Calculated properties

Crystal; Space group; Method; Remark; Bulk over shear modulus; Longitudinal sound speed [km/s]; Transverse sound speed [km/s]; Mean sound speed [km/s]; Debye temperature [K]; Minimum lattice thermal conductivity [W/(m K)]; experimental value
Ca3 Ni4 P4; Immm, orthorhombic; r²SCAN; metallic, and in good metals electrons carry most of the heat; 1.83; 6.41; 3.60; 4.01; 475; 1.2; -
Bi3W2SbO12; P1; r²SCAN; -; 1.24; 3.63; 2.26; 2.49; 309; 0.78; -
tripotassium vanadate (K3VO4); I-42m, tetragonal; r²SCAN; -; 4.01; 4.58; 1.98; 2.24; 245; 0.64; -
Ac1 Nb1 O4; I41/a, tetragonal; r²SCAN; -; 3.05; 4.78; 2.28; 2.57; 308; 0.84; -
Ba5Ga2Al3Sn; P-6m2; r²SCAN; metallic, and in good metals electrons carry most of the heat; 1.50; 3.61; 2.15; 2.38; 224; 0.44; -
FeIr2Cu; R-3m; r²SCAN; metallic, and in good metals electrons carry most of the heat; 2.14; 5.06; 2.72; 3.03; 381; 1.0; -
silver antimony diselenide (AgSbSe2); C2/c, monoclinic; r²SCAN; -; 2.40; 2.96; 1.53; 1.72; 175; 0.39; AgSbSe2 (Fm-3m): Debye temperature = 175 K
La2 Mo1 O12 Te3; Pnma, orthorhombic; r²SCAN; -; 2.22; 3.97; 2.11; 2.35; 276; 0.71; -